DFT results

ZnCoP2O7 [P21/c, #14] by r2SCAN+U → average on-site IFC (Zn) 156 N/m, average on-site IFC (Co) 157 N/m, average on-site IFC (P) 1008 N/m, average on-site IFC (O) 366 N/m
BiFeCr2O8 [C2/m, #12] by r2SCAN+U shifted to the HSE06 gap → principal refractive index at 589 nm (16° from a) 2.57, refractive index for 589 nm light polarised parallel to the b-axis 3.06, index of refraction at 589 nm for light polarized 17° from the c-axis 3.32
Ce2S2Te [I4/mmm] by MACE-MPA-0 (machine-learned potential) → incompressibility 38 GPa
LaPd2GaSi [P4/nmm, #129] by r²SCAN → 5d-projected electron count per La site in the occupied bands 2.1, band center ε_5d − EF of occupied La states -2.47 eV, 4f-projected electron count per La site in the occupied bands 0.2, band center ε_4f − EF of occupied La states -1.99 eV, 4d-projected electron count per Pd site in the occupied bands 9.2, band center ε_4d − EF of occupied Pd states -3.67 eV
MgPb5SSe5 [P2/m, #10], +1.5% biaxial strain in the (001) plane by GGA-PBEsol → strain energy per atom 2.727 meV/atom, ⟨σ∥⟩ (tension positive) 1.079 GPa
PoO2 [Fm-3m] by r²SCAN → enthalpy of formation -1.02 eV atom⁻¹; vs measured: formation enthalpy -60 kcal/mol (298 K)
Li2Ce2Ge3 [Cmcm] by r²SCAN → orbital-resolved DOS at EF for Ce 5d (eV⁻¹ per Ce atom) 0.27, orbital-resolved DOS at EF for Ce 4f (eV⁻¹ per Ce atom) 0.55, orbital-resolved DOS at EF for Ge 4s (eV⁻¹ per Ge atom) 0.007, orbital-resolved DOS at EF for Ge 4p (eV⁻¹ per Ge atom) 0.17
Rb2TlTaSe4 [I-42m, #121] by DD-r2SCANH → theoretical bandgap 3.77 eV
BaZnOS [Pca21, #29], (100) face, 12.5 Å film by SevenNet-l3i5 (machine-learned potential) → surface energy γ 0.32 J m-2
RhSi3P3 [P21, #4] by r2SCAN + spin-orbit coupling → electrical conductivity per relaxation time σ/τ of the undoped material in its most conductive direction at 900 K 0.0049 ×10¹⁸ per Ω m s, second-largest principal value of intrinsic σ/τ at 900 K 0.0022 ×10¹⁸ per Ω m s, intrinsic conductivity per relaxation time σ/τ at 900 K along the least conductive axis 0.00091 ×10¹⁸ per Ω m s
amorphous Ge–As–Se (38 at.% Ge, 28 at.% As and 34 at.% Se) by r2SCAN+rVV10 (remark: a learned potential made the glass; its conductivities tend to be high) → Cahill-Watson-Pohl minimum thermal conductivity at T = 300 K 0.39 W/mK, Cahill-Pohl minimum thermal conductivity at high temperature 0.40 W/mK, speed of sound (longitudinal) 2.96 km/s, shear-wave velocity VS 1.65 km/s
V4WMn5 [P4/mmm, #123] by r²SCAN → net magnetic moment μ 0.25 μB per atom
Na3Tb2YTe6 [C2/m, #12] by r2SCAN+rVV10 shifted to the HSE06 gap (remark: 4f levels left out) → theoretical absorption onset energy minus bandgap 1.08 eV, direct absorption onset at α = 10 μm⁻¹ 2.94 eV, α_direct at λ = 589 nm 0.00 per μm, ideal solar conversion efficiency of a 0.5 micron thick PV cell without phonon-assisted absorption 3.6 %
ordered Hf0.5Zr0.5CuSn2 [P4mm, #99] by r²SCAN → elastic constant C11 162 GPa, elastic constant C12 78.5 GPa, elastic constant C13 76.9 GPa, elastic constant C33 141 GPa, elastic constant C44 43.9 GPa, elastic constant C66 66.8 GPa
Pt2MgGa [P4/mmm, #123] by GGA-PBEsol → cell volume per atom 15.0 Å³ per atom
hexagonal Ni3Sn by r²SCAN → ħω_p 4.10 eV, r.m.s. Fermi speed 3.93 ×10⁵ m/s, product of resistivity and mean free path 12.8 ×10⁻¹⁶ Ω m², minimum unscreened plasma frequency 3.37 eV, largest intraband plasma frequency 5.25 eV, resistivity scaling figure of merit ρλ for the best axis 7.57 ×10⁻¹⁶ Ω m²